{"compound": "Sc2Ir2Zn", "space_group": "Immm", "method": "r²SCAN", "states at the Fermi level [per eV per atom]": 0.51}
{"compound": "SrPd6Ge4", "space_group": "P-6m2", "method": "r²SCAN", "states at the Fermi level [per eV per atom]": 0.33}
{"compound": "HgSn3SbP", "space_group": "P21/m, no. 11", "method": "r2SCAN+rVV10", "states at the Fermi level [per eV per atom]": 0.30}
{"compound": "ScAl", "space_group": "Pbam, no. 55", "method": "r²SCAN", "states at the Fermi level [per eV per atom]": 0.53}
{"compound": "La2Ni2GeSi", "space_group": "P-6m2, no. 187", "method": "r²SCAN", "states at the Fermi level [per eV per atom]": 0.98}
{"compound": "UAs2", "space_group": "P4/nmm, no. 129", "method": "r²SCAN", "states at the Fermi level [per eV per atom]": 0.46}
{"compound": "Y6Rh2AsTe3", "space_group": "C2/m, no. 12", "method": "r2SCAN+rVV10", "states at the Fermi level [per eV per atom]": 0.56}
{"compound": "WNi6Rh2", "space_group": "C2/m, no. 12", "method": "r²SCAN", "states at the Fermi level [per eV per atom]": 0.92}
{"compound": "Ti3Ir2In3", "space_group": "P-62m", "method": "r²SCAN", "states at the Fermi level [per eV per atom]": 0.28}
{"compound": "YScMgAg", "space_group": "F-43m, no. 216", "method": "r²SCAN", "states at the Fermi level [per eV per atom]": 0.90}
{"compound": "Zr5BN4", "space_group": "I4/m", "method": "r²SCAN", "states at the Fermi level [per eV per atom]": 0.26}
{"compound": "WCr3", "space_group": "P4/mmm", "method": "r²SCAN", "states at the Fermi level [per eV per atom]": 0.20}
{"compound": "NiPd5As", "space_group": "P4/mmm, no. 123", "method": "r²SCAN", "states at the Fermi level [per eV per atom]": 0.37}
{"compound": "Pd3Au8", "space_group": "C2/m, no. 12", "method": "r²SCAN", "states at the Fermi level [per eV per atom]": 0.26}
{"compound": "Sr2Pd3CuGe4", "space_group": "P-4m2, no. 115", "method": "r²SCAN", "states at the Fermi level [per eV per atom]": 0.48}
{"compound": "TbCuAs2", "space_group": "P4/nmm, no. 129", "method": "r²SCAN", "states at the Fermi level [per eV per atom]": 0.21}
{"compound": "MnAg2Au", "space_group": "Pmm2, no. 25", "method": "r²SCAN", "states at the Fermi level [per eV per atom]": 0.34}
{"compound": "Ba3Rh3Sn", "space_group": "Cmcm, no. 63", "method": "r²SCAN", "states at the Fermi level [per eV per atom]": 0.60}
{"compound": "Y5Ga6", "space_group": "Cmmm, no. 65", "method": "r²SCAN", "states at the Fermi level [per eV per atom]": 0.49}
{"compound": "CaCu3Ga4", "space_group": "P4/mmm", "method": "r²SCAN", "states at the Fermi level [per eV per atom]": 0.36}
{"compound": "La3CuSn3", "space_group": "C2/m, no. 12", "method": "r²SCAN", "states at the Fermi level [per eV per atom]": 0.46}
{"compound": "Zr2RhAl3", "space_group": "R-3m, no. 166", "method": "r²SCAN", "states at the Fermi level [per eV per atom]": 0.72}
{"compound": "Au2PbP2", "space_group": "Cmcm, no. 63", "method": "r²SCAN", "states at the Fermi level [per eV per atom]": 0.34}
{"compound": "Hf4SbAsP2", "space_group": "P-6m2, no. 187", "method": "r²SCAN", "states at the Fermi level [per eV per atom]": 0.21}